DFT results

| Formula | Space group | Functional | Magnetization M [μB/atom] |
|---|---|---|---|
| FrAcSiS4 | P212121 | HSEsol | 0.00 |
| NaIO3·H2O | P1 | r2SCAN+rVV10 | 0.00 |
| KLi2BAs2 | I4/mmm | r2SCAN+rVV10 | 0.00 |
| full-Heusler ScAu2Al | - | LDA | 0.00 |
| Si4HBr | P3m1 | optB86b-vdW | 0.00 |
| CrThGeO7 | R3m | r2SCAN | 0.00 |
| Fe3ZnGe2 | P6/mmm | r2SCAN | 0.00 |
| KPtAs | P21/c | r2SCAN | 0.00 |
| BeS | P42/mnm | HSE06 | 0.00 |
| mazorite (tribasic barium phosphate) | - | r2SCAN | 0.00 |
| YMn2O4 | P2/m | r2SCAN+U | 0.00 |
| Rh2B | Pnma | r2SCAN | 0.00 |
| Sr2PdH4 | I4/mmm | r2SCAN | 0.00 |
| Li3FeN2 | Ibam | r2SCAN | 0.00 |
| PbSbTe2 | P4/mmm | r2SCAN | 0.00 |
| ferrous perrhenate (FeRe2O8) | C2/m | HSE06 | 0.00 |
| ScNiAl2 | Cmcm | r2SCAN | 0.00 |
| BaInSn | P63/mmc | r2SCAN | 0.00 |
| Mn4N3 | P4/mmm | r2SCAN | 0.08 |
| Zr6Ag5 | I4/mmm | r2SCAN | 0.00 |
| half-Heusler TaFeSb | F-43m | PBE | 0.00 |
| CsCa(CN)3 | Fm-3m | r2SCAN+rVV10 | 0.00 |
| KNa2AgO2 | Pnnm | r2SCAN | 0.00 |
| Rb2LiTlF6 | Fm-3m | r2SCAN | 0.00 |